DFT results

| formula | space group | functional | remark | total spin moment [μB per formula unit] |
|---|---|---|---|---|
| MgCdSe₂ | P4̄m2, no. 115 | r2SCANh | - | 0.00 |
| Sc₃Al₅O₁₂ | Ia3̄d, no. 230 | HSE06 | - | 0.00 |
| BiSc₂O₂ | I4/mmm, no. 139 | r2SCAN | - | 0.00 |
| Lu₂CoCuO₆ | R3̄, no. 148 | r2SCAN | another spin order may be lower | 2.0 |
| lanthanum monosilicide (LaSi) | Cmcm, no. 63 | r2SCAN | the magnetic order is undecided | 0.15 |
| Hf3Ti3Cr2N8 | Immm | vdW-DF2 | another spin order may be lower | 5.18 |
| ReFeCoGe | F-43m | HSE06 | another spin order may be lower | 3.99 |
| Cr₂CH₂ | P3̄m1, no. 164 | r2SCAN+rVV10 | - | 0.00 |